Simulation summary

When CsSb4F13 in No. 82 is calculated with r2SCAN, the F 2p PDOS per atom integrated over occupied states is 5.6 and the centre of gravity of the occupied F 2p states with respect to the top of the valence band is -3.09 eV.
We ran HSE06 on NiAs-type vanadium monotelluride and found that its net magnetic moment μ is 0.00 Bohr magnetons per atom.